[r2SCAN meta-GGA] orthorhombic CaHf2TeO8 (space group #65): effective mass of electrons = 0.73 m0
[r2SCAN+rVV10] Tl3Tm3NpS8 (space group R-3m): effective mass of electrons = 4.30 m0